Compound	Space group	Case	Functional	Remark	Result	lab value
orthorhombic Ga4HgZnPd2La2	C222	-	BEEF-vdW	-	DOS near EF (about ±0.4 eV) 0.631 states/eV per atom	-
tetragonal zinc aluminum telluride	I-4	(110) surface plane, terminated by a half layer of AlTe2 over Te, from the bulk band edges	r²SCAN+rVV10	-	surface electron affinity 3.96 eV	-
monoclinic PdLi4SbO6	C2	-	r²SCAN shifted to the HSE06 gap	-	long-wavelength refractive index 2.08; high-frequency dielectric constant 4.32; real part of the complex refractive index at 589 nm 2.25; Δn (long-wavelength limit) 0.162; birefringence at 589 nm 0.245; absorption threshold for vertical transitions at α = 1 μm⁻¹ 2.16 eV	-
orthorhombic Ga5Ge	Cmmm	-	r²SCAN	-	L* (CIELAB colour) 96; a* 0.00; CIELAB b* -1; chroma (C*ab) 1	-
rhombohedral IrNaK2Br6	R-3	-	r²SCAN+rVV10	-	ΔE_hull 38 meV/atom; cohesive energy Ec 3.21 eV atom⁻¹; D_calc 4.44 g/cm^3; heat of formation with spin-orbit effects included -1.267 eV atom⁻¹	-
monoclinic Co2La2Ge	C2/c	-	r²SCAN	-	theoretical bandgap 0.00 eV	-
tetragonal Ga3La2Ca	P4/mmm	-	r²SCAN	-	mean atomic volume 26.0 Å^3/atom	-
trigonal Pt2TlS3	P-3m1	-	r²SCAN + SOC	The undoped crystal's own electrons and holes change the coefficient by 10 μV/K or more up to 10¹⁹ per cm³ at 900 K, and the second set's often at heavier doping and lower temperature too. Those values hang on the gap, and on giving electrons and holes the same relaxation time. r2SCAN usually makes a gap too narrow. HSE06 gives these bands a gap of 1.51 eV	undoped Seebeck coefficient at 600 K -271 μV K⁻¹; undoped Seebeck coefficient at 900 K -235 μV K⁻¹	-
orthorhombic AlBNAs	Amm2	-	rev-vdW-DF2	-	lowest optical-branch frequency at the BZ center (negative for an imaginary mode) 195.7 cm⁻¹	-
triclinic VTl2LiBr6	P-1	-	HSE06	-	theoretical direct band gap 2.72 eV; theoretical electronic band gap Eg with SOC included 2.58 eV	-
orthorhombic Al2MgGeN4	Pmn21	temperature: 300, mass of: Ge, mass: 28.1	Boltzmann equation in r²SCAN, with Ge's mass set to 28.1	-	share of κ_lat due to interband phonon tunnelling at 300 K (r2SCAN, Boltzmann equation, mass substitution on one element) 0.31 %; 4-phonon to total scattering rate ratio τ_4ph⁻¹/τ_tot⁻¹ for heat-carrying modes with one element's mass rescaled (phonon BTE, r2SCAN, 300 K) 2.0 %; phonon MFP at 50% κL accumulation at 300 K from the r2SCAN BTE with the atomic mass of one element modified 285.7 nm; BTE-calculated LTC along the a axis at 300 K using r2SCAN with one element assigned a different mass 118.01 W/(m·K); κl,b (300 K, BTE, r2SCAN, mass substitution on one element) 114.87 W/(m·K); c-axis lattice thermal conductivity at 300 K from the Boltzmann transport equation in r2SCAN with the atomic mass of one element altered 124.00 W/(m·K)	-
monoclinic VK2SbS5	P21/m	-	r²SCAN+rVV10	-	magnetization M 0.00 μ_B/atom	-
spinel cadmium indium selenide	Fd-3m	-	r²SCAN+rVV10	-	D_calc 5.92 g/cm^3; decomposition energy (negative if stable) -21 meV/atom; cohesive energy Ec 3.20 eV atom⁻¹	CdIn2Se4 (P-42m): density = 5.54 g/cm³ (direct experimental density, not x-ray)
cubic ReTbBa2O6	Fm-3m	-	r²SCAN	4f levels left out	N(EF) including spin-orbit coupling 0.29 per eV per atom	-
tetragonal Rh4ScB4	P42/nmc	-	r²SCAN	-	ħω_p (intraband, unscreened) 3.60 eV; smallest principal Drude plasma energy ħω_p 3.17 eV; lowest volume plasmon energy Ep 22.40 eV; solar absorptance αs (opaque) 44 %; daylight transmittance of a 10 nm film 21 %; hyperbolic bandwidth 0.00 eV	-
orthorhombic HfGeTe4	Cmc21	conduction electrons	HSE06 + SOC	-	900 K Seebeck coefficient when doped to 1e+18 carriers per cubic centimeter -178 μV K⁻¹; 900 K Seebeck coefficient when doped to 1e+19 carriers per cubic centimeter -420 μV K⁻¹; 900 K Seebeck coefficient when doped to 1e+20 carriers per cubic centimeter -253 μV K⁻¹; 900 K Seebeck coefficient when doped to 1e+21 carriers per cubic centimeter -94 μV K⁻¹	-
tetragonal TiHf4C5	I4/m	-	r²SCAN with the coupling to phonons	-	electronic specific heat coefficient γ calculated with r2SCAN 3.48 mJ/(mol K²)	-
glassy Sn0.76Si0.24Ox	-	-	r²SCAN+rVV10	a learned potential made the glass; this method failed its lab check; its conductivities tend to be low	vibrational thermal conductivity at 600 K in the Allen–Feldman model 0.761 W/(m·K)	-
orthorhombic Fe2BiGdO6	Pmn21	-	r²SCAN	the magnetic order is undecided	magnetization M 0.00 μ_B/atom	-
RbCaFe4As4	P4/mmm	(101) surface, ending in As over As and Fe	r²SCAN	-	mean of the two principal surface stresses (tension positive) 0.1 N/m	-
1L PdSe2 contacted by WSi2 (110)	-	-	r²SCAN+rVV10 with HSE06 band edges	the sheet didn't stay whole; this method failed a lab check: a barrier's change between two contacts, against spectra	electron barrier height 0.798 eV; hole barrier height 1.45 eV	-
SrLaCuSeS2	Cmcm	-	r²SCAN + SOC	-	SOC-corrected r2SCAN band gap 1.64 eV	-
triclinic C16H14N4O2	P-1	-	HSE06	-	theoretical bandgap 2.14 eV	-
Zr2Se3S3	Pm	at 300 K	r²SCAN+rVV10	-	cubic anharmonic force as a percentage of the harmonic force at classical thermal displacements 17; four-phonon percentage of the total scattering rate of heat-carrying phonons 7; wave-like tunneling share of κL in percent 1	-
orthorhombic Zn5MoTi6	Cmmm	-	r²SCAN	metallic, and in good metals electrons carry most of the heat	ratio of bulk to shear moduli (K/G) 2.55; longitudinal wave speed cL 5.61 km/s; shear wave velocity 2.85 km/s; average speed of sound 3.19 km/s; characteristic Debye temperature Θ 382 K; minimum lattice thermal conductivity 1.0 W/(m·K)	-
wurtzite gallium arsenide	-	point defect As_{i}, in the growth that favours it most	r²SCAN with HSE06 band edges	-	formation energy for EF in the middle of the band gap 3.36 eV	-
NaUGeO5	C2/c	-	r²SCAN+U	-	ΔE_hull 0.0 meV/atom; D_calc 5.81 g/cm^3	-
HfZr3O8	I-42m	-	r²SCAN shifted to the HSE06 gap	-	absorption threshold for vertical transitions at α = 1 μm⁻¹ 5.91 eV; theoretical absorption threshold measured from the band-gap energy 0.08 eV; absorption threshold for vertical transitions at α = 10 μm⁻¹ 6.13 eV; linear absorption coefficient (direct transitions, 589 nm) 0.00 per μm; ideal solar cell efficiency η (thickness L = 0.5 μm, direct absorption) 0.0 %	-
rhombohedral GaAuPd2Sc4	R-3m	(10-10) surface plane, 4.0 Å film	MS1	-	DOS near EF (about ±0.2 eV) 0.947 states/eV per atom	-
orthorhombic GaInCa2S5	Cmc21	-	r²SCAN	-	mean atomic volume 21.6 Å^3/atom	-
PtCoO2 (0001) [R-3m]/CaIn2P2 (0001) [P63/mmc]	-	-	r²SCAN+rVV10 with HSE06 band edges	this method failed a lab check: a barrier's change between two metals on one substrate	electron barrier height 1.08 eV; hole barrier height 0.06 eV	-
CuNiS2	P-4m2	-	r²SCAN	-	Cu 3d partial density of states at the Fermi level per eV per Cu atom 0.41; Ni 3d partial density of states at the Fermi level per eV per Ni atom 0.96; S 3p partial density of states at the Fermi level per eV per S atom 0.56	-